We ran r²SCAN+rVV10 with HSE06 band edges on Mn on Mg's site in Mg3Te2Se [Cc] (site 4a at 0.03 0.42 0.02) (remark: further charges may be stable) and found that its emission FWHM at 300 K for electron capture in charge state +1 is 0.27 eV. We ran r²SCAN+rVV10 with HSE06 band edges on a substitutional Zr impurity at the Hf site in HfI<sub>4</sub> [C2/c] and found that its PL FWHM (300 K, hole capture, initial charge -1) is 0.33 eV.